Calculations on a helium interstitial ($\mathrm{He_{i}}$) in ordered ScSe$_{0.25}$S$_{0.75}$ (No. 65) with r2SCAN meta-GGA yield a He–host binding energy for a single guest atom of -2.18 eV, a ΔV on adding one He atom of 8.2 Å³ and a change in total magnetic moment of the cell on adding one He atom of 0.00 μB.

Calculations on Ta$_2$FePd (No. 123) with r2SCAN meta-GGA yield a size of the spin moment per iron atom with spin-orbit interaction included of 1.60 μB and a total spin magnetic moment with spin-orbit coupling of 1.27 μB per formula unit.